First-principles data

Within SevenNet-0 (machine-learned potential), In$_{3}$CuCo (P3m1) (+2% biaxial strain parallel to (11$\bar{2}$0)) is found to have an energy relative to the unstrained cell of 4.141 meV/atom and a mean in-plane stress, positive in tension of 1.658 GPa.

Within PBEsol, Zn$_{2}$MgSSe$_{2}$ (I$\bar{4}$m2) ((100) biaxial strain, ε$_{∥}$ = +3%, ε$_{⊥}$ = 0) is found to have an energy relative to the unstrained cell of 16.76 meV/atom and a mean in-plane stress, positive in tension of 3.884 GPa.

Zn$_{2}$OS (I$\bar{4}$2d) (-3.6% biaxial strain parallel to (100)) was studied in MACE-MPA-0 (machine-learned potential), where its energy relative to the unstrained cell equals 12.22 meV/atom and its mean in-plane stress, positive in tension equals -3.542 GPa.

Within PBEsol, Ba$_{6}$SSe$_{3}$Te$_{2}$ (C2/m) (-0.8% biaxial strain parallel to (100)) is found to have an energy relative to the unstrained cell of 1.645 meV/atom and a mean in-plane stress, positive in tension of -0.826 GPa.

Within PBEsol, ordered Sc$_{0.5}$In$_{0.25}$Al$_{0.25}$N (P2/m) ([100] axis strained uniaxially by +3.6%) is found to have an energy relative to the unstrained cell of 12.91 meV/atom and a uniaxial stress, positive in tension of 10.15 GPa.

cubic AlP ([111] axis strained uniaxially by +1.2%) was studied in r2SCAN+D3(BJ)-ATM, where its energy relative to the unstrained cell equals 1.480 meV/atom and its uniaxial stress, positive in tension equals 1.941 GPa.

beta-MoGe$_{2}$ ((100) biaxial strain, ε$_{∥}$ = +2.4%, ε$_{⊥}$ = 0) was studied in PET-OMat-S (machine-learned potential), where its energy relative to the unstrained cell equals 18.15 meV/atom and its mean in-plane stress, positive in tension equals 7.436 GPa.

hexagonal ZnS ([1$\bar{1}$00] axis strained uniaxially by -4.5%) was studied in Stillinger-Weber (force field), where its energy relative to the unstrained cell equals 10.20 meV/atom and its uniaxial stress, positive in tension equals -4.049 GPa.

Fe$_{3}$Co$_{2}$ (C2/m) ((001) biaxial strain, ε$_{∥}$ = +2.4%, ε$_{⊥}$ = 0) was studied in PET-OMat-S (machine-learned potential), where its energy relative to the unstrained cell equals 17.09 meV/atom and its mean in-plane stress, positive in tension equals 9.535 GPa.

Within r2SCAN, ordered Hg$_{0.5}$Mg$_{0.5}$Se$_{0.75}$Te$_{0.25}$ (P$\bar{4}$m2) (+1.6% biaxial strain parallel to (100)) is found to have an energy relative to the unstrained cell of 3.351 meV/atom and a mean in-plane stress, positive in tension of 1.150 GPa.

ordered CaSn$_{0.5}$Ge$_{0.5}$Se$_{2}$ (P2/m) ((001) biaxial strain, ε$_{∥}$ = -2.25%, ε$_{⊥}$ = 0) was studied in r2SCAN, where its energy relative to the unstrained cell equals 10.30 meV/atom and its mean in-plane stress, positive in tension equals -2.967 GPa.

GaIn$_{5}$Se$_{6}$ (Cm) (+2% biaxial strain parallel to (001)) was studied in r2SCAN+D3(BJ), where its energy relative to the unstrained cell equals 6.023 meV/atom and its mean in-plane stress, positive in tension equals 1.655 GPa.

Within MS-B86bl, 2H-AlCuO$_{2}$ (P6$_{3}$/mmc) (-4.5% strain along the [1$\bar{1}$00] axis, no transverse cell relaxation) is found to have an energy relative to the unstrained cell of 21.71 meV/atom and a uniaxial stress, positive in tension of -15.20 GPa.

ordered ZnS$_{0.5}$Te$_{0.5}$ (R3m) (+2% biaxial strain parallel to (10$\bar{1}$0)) was studied in Stillinger-Weber (force field), where its energy relative to the unstrained cell equals 8.225 meV/atom and its mean in-plane stress, positive in tension equals 2.610 GPa.

Sn$_{4}$Si$_{9}$C (Cm) ([001] axis strained uniaxially by +1.6%) was studied in HSE06, where its energy relative to the unstrained cell equals 2.697 meV/atom and its uniaxial stress, positive in tension equals 2.546 GPa.

Within PBEsol, ordered Mo$_{0.75}$W$_{0.25}$O$_{3}$ (P1) ((001) biaxial strain, ε$_{∥}$ = +3%, ε$_{⊥}$ = 0) is found to have an energy relative to the unstrained cell of 7.866 meV/atom and a mean in-plane stress, positive in tension of 3.328 GPa.